Simulation summary

monoclinic K4P2S6·4H2O [P21/c] by r²SCAN → energy offset between the first and second valence bands 0.00 eV
monoclinic Ca6Si2O [P21/c] by r²SCAN → energy offset between the first and second valence bands 0.00 eV
marcasite-type RuAs2 [Pnnm] by r²SCAN → energy offset between the first and second valence bands 0.00 eV
Rb2Na2CdP2 [R-3m] by r²SCAN+rVV10 → energy offset between the first and second valence bands 0.00 eV
triclinic C6H12N2O7P2 [P-1] by r²SCAN+rVV10 → energy offset between the first and second valence bands 0.08 eV
monoclinic CaBaP4O12 [P21/c] by r²SCAN → energy offset between the first and second valence bands 0.00 eV
Ca2AlGeAs [P21/m] by r²SCAN → energy offset between the first and second valence bands 0.16 eV
orthorhombic AuLaBaS3 [Pnma] by r²SCAN+rVV10 → energy offset between the first and second valence bands 0.02 eV
rhombohedral Bi2RaLi4 [R-3m] by r²SCAN+rVV10 → energy offset between the first and second valence bands 0.00 eV
YS2 [C2/m] by r²SCAN → energy offset between the first and second valence bands 0.00 eV
monoclinic HgSH [P21/c] by r²SCAN+rVV10 → energy offset between the first and second valence bands 0.85 eV
monoclinic LiGaS2O8 [C2/m] by r²SCAN → energy offset between the first and second valence bands 0.31 eV